portlandite Ca(OH)2 | r2SCAN+D3 | unit cell volume (Z = 1) 52.50 Å³ | volume per atom 10.50 Å³
InB3P3Sb in #160 | HSE06 | unit cell volume (hexagonal axes, 24 atoms) 390.3 Å³